At the r2SCAN level, the wurtzite-stannite MnCu2GeS4 (110) surface (MnS-terminated, with CuS beneath) shows an outward displacement of the outermost S atoms relative to the slab centre of 0.09 Å and an outward displacement of the outermost Mn atoms relative to the slab centre of -0.71 Å. At the r2SCAN level, the IrInBa4O8 (010) surface in Cmmm (O-terminated, with Ba2O beneath) shows an outward displacement of the outermost O atoms relative to the slab centre of -0.01 Å. At the r2SCAN+rVV10 level, the Zn2Ba3P4 (100) surface in C2/m (P-terminated, with Zn beneath) shows an outward displacement of the outermost P atoms relative to the slab centre of 0.13 Å. According to r2SCAN, the InVTiC (10-11) surface in P-3m1 (terminated by half a layer of Ti, with half a layer of C, In, V, half a layer of Ti and C beneath) has an outward displacement of the outermost Ti atoms relative to the slab centre of -0.21 Å. At the r2SCAN level, the GaP2O6F (110) surface in C2/c (O-terminated, with PO beneath) shows an outward displacement of the outermost O atoms relative to the slab centre of 0.11 Å. At the r2SCAN level, the (01-12) surface of ilmenite CdSnO3 in R-3 (ending in O over O and Cd) shows an outward displacement of the outermost O atoms relative to the slab centre of 0.00 Å. At the r2SCAN level, the CaGeP2O8 (100) surface in C2/c (terminated by half a layer of Ca, with O beneath) shows an outward displacement of the outermost Ca atoms relative to the slab centre of -0.34 Å. According to r2SCAN, the RbSO2F (11-1) surface in P2_1/m (O-terminated, with SF beneath) has an outward displacement of the outermost O atoms relative to the slab centre of -0.05 Å. According to r2SCAN, the Bi2Rh2La (100) surface in P2_1/m (Bi-terminated, with RhBi beneath) has an outward displacement of the outermost Bi atoms relative to the slab centre of 0.13 Å. According to r2SCAN, the RhRu2LaB2 (010) surface in Cmmm (terminated by half a layer of LaRh, with B beneath) has an outward displacement of the outermost La atoms relative to the slab centre of -0.39 Å and an outward displacement of the outermost Rh atoms relative to the slab centre of -0.20 Å. According to r2SCAN, the Pt2YGe2 (112) surface in P4/nmm (PtGe-terminated, with Y2Pt2Ge2 beneath) has an outward displacement of the outermost Ge atoms relative to the slab centre of 0.00 Å and an outward displacement of the outermost Pt atoms relative to the slab centre of -0.39 Å. At the r2SCAN level, the MoK2O4 (100) surface in C2/m (K-terminated, with O, 2 O, K and MoO beneath) shows an outward displacement of the outermost K atoms relative to the slab centre of -0.19 Å. At the r2SCAN level, the Ga2Co21B6 (100) surface in Fm-3m (terminated by half a layer of Ga, with B beneath) shows an outward displacement of the outermost Ga atoms relative to the slab centre of -0.19 Å. According to r2SCAN, the Heusler SnHfPd2 (100) surface (terminated by half a layer of Pd, with HfSn beneath) has an outward displacement of the outermost Pd atoms relative to the slab centre of -0.32 Å. At the r2SCAN level, the SnCa3S4 (001) surface in P4/mmm (terminated by half a layer of SnS, with CaS beneath) shows an outward displacement of the outermost Sn atoms relative to the slab centre of -0.16 Å and an outward displacement of the outermost S atoms relative to the slab centre of -0.09 Å. At the r2SCAN level, the double perovskite IrNiLa2O6 (010) surface (terminated by half a layer of O, with half a layer of O and La beneath) shows an outward displacement of the outermost O atoms relative to the slab centre of -0.23 Å. According to r2SCAN+rVV10, the AuK5P2 (0001) surface in P6_3/mmc (K-terminated, with P beneath) has an outward displacement of the outermost K atoms relative to the slab centre of -0.06 Å. At the r2SCAN level, the Nb2CuO6 (100) surface in Pbcn (terminated by half a layer of Cu, with O beneath) shows an outward displacement of the outermost Cu atoms relative to the slab centre of -0.81 Å. According to r2SCAN+rVV10, the CaSbSe2F (001) surface in P4/nmm (Se-terminated, with Sb beneath) has an outward displacement of the outermost Se atoms relative to the slab centre of 0.00 Å. According to r2SCAN+U, the FeTeO3F (010) surface in P2_1/c (terminated by F (out of O2F), with half a layer of Fe, Te, O, O2F, 2 O (out of O2F) and O beneath) has an outward displacement of the outermost F atoms relative to the slab centre of -0.19 Å. According to r2SCAN+rVV10, the (110) surface of K4OBr2 in I4/mmm (ending in half a plane of K over K2OBr2) has an outward displacement of the outermost K atoms relative to the slab centre of -0.35 Å. At the r2SCAN level, the RhMgLa (101) surface in Pnma (Mg-terminated, with Rh beneath) shows an outward displacement of the outermost Mg atoms relative to the slab centre of -0.05 Å. According to r2SCAN, the IrBi3O7 (011) surface in Cmcm (O-terminated, with 2 O beneath) has an outward displacement of the outermost O atoms relative to the slab centre of -0.03 Å. According to r2SCAN+rVV10, the C14H28Cu2O20 (010) surface in P-1 (terminated by H (out of HO), with H, H (out of H2O), HO (out of H2O), O (out of HO) and H beneath) has an outward displacement of the outermost H atoms relative to the slab centre of -0.93 Å. At the r2SCAN level, the AlSc5 (010) surface in Cmmm (Sc-terminated, with Sc and ScAl beneath) shows an outward displacement of the outermost Sc atoms relative to the slab centre of -0.18 Å. At the r2SCAN level, the (11-1) surface of PrSc3(BO3)4 in C2/c (ending in O over 2 O) shows an outward displacement of the outermost O atoms relative to the slab centre of -0.10 Å. According to r2SCAN+U, the Fe2O9S2 (110) surface in C2/m (terminated by half a layer of O, with O, S, half a layer of O and Fe beneath) has an outward displacement of the outermost O atoms relative to the slab centre of 0.07 Å. At the r2SCAN level, the TlAuNa4 (011) surface in Fmmm (Na-terminated, with Na and Na beneath) shows an outward displacement of the outermost Na atoms relative to the slab centre of 0.06 Å. At the r2SCAN+rVV10 level, the (100) surface of AgAuCl4 in C2/c (ending in Cl over Cl and AgAu) shows an outward displacement of the outermost Cl atoms relative to the slab centre of -0.01 Å. At the r2SCAN level, the CaSi2B2O8 (001) surface in P-1 (O-terminated, with 2 O beneath) shows an outward displacement of the outermost O atoms relative to the slab centre of -1.07 Å. According to r2SCAN, the ZnNdAsO (102) surface in P4/nmm (ZnO-terminated, with As beneath) has an outward displacement of the outermost Zn atoms relative to the slab centre of -0.30 Å and an outward displacement of the outermost O atoms relative to the slab centre of -0.07 Å. At the r2SCAN level, the (010) surface of CuPO3F in P-1 (ending in half a plane of O over CuO, F, P, O, half a plane of O and F) shows an outward displacement of the outermost O atoms relative to the slab centre of -0.08 Å.